Computed values

r2SCAN run on IrLiK3O4 (C2/c, No. 15) finished: C_v(50 K) = 52.2 J/(mol K), C_v(100 K) = 105.3 J/(mol K), C_v(200 K) = 157.5 J/(mol K), C_v(298 K) = 184.5 J/(mol K), C_v(600 K) = 212.4 J/(mol K), C_v(1000 K) = 219.6 J/(mol K)